First-principles data

Compound	Symmetry	Method	Result
Cd3AlGa2Bi3Te3	Cc	r2SCAN	unit cell volume (48 atoms) 1615 Å³
Ta4Pt5Ge5	Cc	r2SCAN	cell volume V 1079 Å³; number of atoms in the cell 56
Cu2CdSnS2Se2	Fmm2	HSE06	conventional cell volume 739.6 Å³; number of atoms in the cell 32
barite-type CaSO4	Pnma	r2SCAN	unit cell volume (24 atoms) 282.5 Å³
MnFeNi2	Pmmm	SevenNet-l3i5 (machine-learned potential)	cell volume (Z = 1) 45.05 Å³; volume per atom 11.26 Å³
perovskite BaHfS3	-	PBE	unit cell volume (20 atoms) 493.4 Å³
Fe3Co7	R-3m	r2SCAN	cell volume (hexagonal axes, Z = 3) 336.9 Å³
BaCa6O(PO4)4	R-3m	r2SCAN	conventional cell volume (hexagonal axes) 1090 Å³; number of atoms in the cell 84
BiGeTe3	P-31m	HSEsol	unit cell volume (10 atoms) 333.9 Å³
CaIrCoSi2	I-4m2	PET-OMat-S (machine-learned potential)	cell volume V (Z = 2) 160.7 Å³; volume per atom 16.07 Å³
MgZn3GeO6	R3m	RPBE	unit cell volume (hexagonal axes) 396.1 Å³; number of atoms in the cell 33
CuZr	Cm	PBE	cell volume V (16 atoms) 281.6 Å³